First-principles data

Compound; Symmetry; Method; Remark; Result
γ-CuI; F-43m; r2SCAN; -; total magnetic moment 0.00 μB per formula unit
MgCN2; P63/mmc, hexagonal; HSE06; -; net magnetic moment 0.00 μB/formula unit
NaAcS2; I41/amd, tetragonal; r²SCAN+rVV10; -; magnetic moment 0.00 μB/formula unit
Sc2InS4; Fd-3m, cubic; r2SCAN; -; total magnetic moment per formula unit 0.00 μB
B2 RuGa; Pm-3m, cubic; r2SCAN; -; total magnetic moment 0.00 μB per formula unit
Th3C2O; Immm, orthorhombic; r2SCAN; -; net moment 0.00 μB/formula unit
ZnNi3GaRuO8; R3m, rhombohedral; r²SCAN+U; -; total magnetic moment 3.00 μB per formula unit
Li3Au13; Im-3m, cubic; r2SCAN; -; total spin moment 0.00 μB per formula unit
Na2MgSiS4; Pc, monoclinic; r²SCAN+rVV10; -; magnetic moment 0.00 μB/formula unit
CaTaCo5Ni5; Cmm2, orthorhombic; LDA; another spin order may be lower; net magnetic moment 7.68 μB per formula unit
Co5Ga8; P4/mmm, tetragonal; r2SCAN; the magnetic order is undecided; total spin moment per formula unit 0.83 μB
Hf6TcFe5; Immm, orthorhombic; r2SCAN; -; total magnetic moment 0.00 μB per formula unit
Gd2AgSi3; Imm2, orthorhombic; r²SCAN+rVV10; -; magnetic moment per formula unit 0.00 μB
MgSi11C11; P3m1, trigonal; PBEsol; -; total magnetic moment 0.00 μB/formula unit
Cu4AuPO4; P-1; r²SCAN+rVV10; the magnetic order is undecided; total magnetic moment 0.88 μB/formula unit
Hf3P4; Pm, monoclinic; r²SCAN+rVV10; -; total magnetic moment 0.00 μB per formula unit
YbPd3B; Pm-3m; r2SCAN; -; magnetic moment 0.00 μB per formula unit
Co5Ni2; C2/m; r2SCAN; -; magnetic moment 10.6 μB/formula unit
WHg7As8P8; P1; r²SCAN+rVV10; -; magnetic moment 0.00 μB/formula unit
LuYO2(O2); Cm, monoclinic; HSE06; -; total magnetic moment 0.00 μB/formula unit
τ-Co20Al3B6; -; PBE; -; net magnetic moment 17.95 μB per formula unit
YbBeF4; I41/a, tetragonal; r2SCAN; -; magnetic moment 0.00 μB/formula unit
Ca3Pt2; R-3, rhombohedral; r2SCAN; -; magnetic moment per formula unit 0.00 μB
Gd3AlS4Se2; Cmc21, orthorhombic; PBE+U; another spin order may be lower; magnetic moment per formula unit 21.0 μB
LiGdW2O8; P2/c, monoclinic; HSE06; -; net magnetic moment per formula unit 0.00 μB
Ti4NiSb4; C2/m, monoclinic; r2SCAN; -; magnetic moment per formula unit 0.00 μB
Ca2MnN3; Cmce, orthorhombic; r2SCAN; -; net moment per formula unit 0.00 μB
CsRb2TlRe4Te8Se2; R3, rhombohedral; r²SCAN+rVV10; -; magnetic moment per formula unit 0.00 μB
Y3SnAs2; P-3m1, trigonal; r2SCAN; -; magnetic moment per formula unit 0.00 μB
Be3ScN3; P63/mmc, hexagonal; r2SCAN; -; magnetic moment 0.00 μB per formula unit
BaSr7Mn3Ti5O24; Cm; r²SCAN+U; -; total spin moment per formula unit 0.00 μB
MgTi3; P-6m2, hexagonal; r2SCAN; -; net magnetic moment 0.00 μB per formula unit